DFT results

crystal	space group	theory	magnetic anisotropy energy [meV per magnetic atom]
YMnAl	Imma	r2SCAN+SOC	0.078
NiRhIr6	P4/mmm	r2SCAN+SOC	-0.40